DFT-r2SCAN predicts that an isolated Si impurity in hafnium dodecaboride (Fm-3m, #225) (remark: it replaces B) has a solution energy at the solubility limit of 1.99 eV and a volume change of 8.4 Å³ per solute atom.
DFT-r2SCAN gives an isolated Al impurity in dicobalt nitride (Pnnm, #58) (remark: it replaces Co) a solution energy at the solubility limit of 2.44 eV and a volume change of 3.3 Å³ per solute atom.
DFT-r2SCAN gives an isolated Ca impurity in Ti3SiN (Cmcm, #63) (remark: it replaces Ti) a solution energy at the solubility limit of 2.52 eV and a volume change of 10.0 Å³ per solute atom.
DFT-r2SCAN gives a dilute Al solute in Ti8CN7 (Fm-3m) (remark: it replaces Ti) a solution energy at the solubility limit of 1.01 eV and a volume change of -1.9 Å³ per solute atom.